Calculations on the (1 1 0) face of L10 NiFe (3.5 Å slab) with LDA yield a theoretical band gap of 0.00 eV.